Computed values

| Compound | Symmetry | Theory | Result |
|---|---|---|---|
| BeGePAs | I212121 | GGA-PBEsol | unit cell volume 294.6 Å³; number of formula units Z 4 |
| PbBrI | R-3m | PET-OMAD-S+D3(BJ) (machine-learned potential) | cell volume (hexagonal axes) 632.6 Å³; number of atoms in the cell 18 |
| SrSnZr2O6 | Pmm2 | GGA-PBEsol | volume of the conventional unit cell 142.2 Å³; number of formula units Z 1; volume per atom 14.22 Å³ |
| Cu3Au-type MnNi3 | - | r²SCAN | cell volume V 44.67 Å³; number of atoms in the cell 4 |
| RhSeBr | P3m1 | r2SCAN+rVV10 | unit cell volume 66.88 Å³; number of atoms in the cell 3 |
| Ca2Rh3Bi | R-3m | r²SCAN | unit-cell volume (hexagonal axes) 356.2 Å³; number of formula units Z 3 |
| BiBr2Cl | C2/m | r2SCAN+rVV10 | volume of the conventional unit cell (16 atoms) 545.8 Å³; volume per atom 34.11 Å³ |
| Sr4N2HI | R-3m | PET-OMat-S (machine-learned potential) | unit cell volume (hexagonal axes) 570.6 Å³; number of formula units Z 3; volume per atom 23.78 Å³ |
| Sc4IrCu2Al | R-3m | r²SCAN | unit-cell volume (hexagonal axes) 421.2 Å³; number of formula units Z 3; volume per atom 17.55 Å³ |
| Na3Cr3Ti2O10 | Cm | r2SCAN+U | unit cell volume (Z = 2) 418.3 Å³ |
| MnPd2Pb | Fm-3m | TM | unit cell volume (16 atoms) 268.4 Å³; volume per atom 16.77 Å³ |
| GaB15Se16 | Cm | r2SCAN+D4 | cell volume V 1076 Å³; number of atoms in the cell 64; volume per atom 16.81 Å³ |
| Nb2CrB2 | P4/mbm | r²SCAN | unit cell volume 114.2 Å³; number of atoms in the cell 10; volume per atom 11.42 Å³ |
| CeB4 (cerium tetraboride) | P4/mbm | rVV10 | unit cell volume (Z = 4) 212.6 Å³ |
| Sc3CoAl3Ga2 | P-62m | optB88-vdW | unit cell volume 153.5 Å³; number of formula units Z 1; volume per atom 17.06 Å³ |
| Ba2AcAlO5 | I4/mcm | HSE06 | unit cell volume 573.1 Å³; number of formula units Z 4 |